Calculated properties

L10 MnAl, (110) biaxial strain, ε = -2.4%
functional: DFT (PBEsol)
remark: without LO-TO splitting
top zone-centre optical mode: 365 cm⁻¹

Sc2TaRh3 (Cmmm, No. 65)
functional: r2SCAN meta-GGA
formation enthalpy: -0.82 eV atom⁻¹

HfTa2Cr8Al (P3m1, No. 156)
functional: r2SCAN meta-GGA
worst-axis resistivity scaling figure of merit ρ0 × λ: 17.8 ×10⁻¹⁶ Ω m²

CsK2UF8 (I4/mmm)
functional: r2SCAN+U
nearest-neighbour bond length d(U–F): 2.20 Å
nearest-neighbour bond length d(K–F): 2.74 Å
nearest-neighbour bond length d(Cs–F): 2.97 Å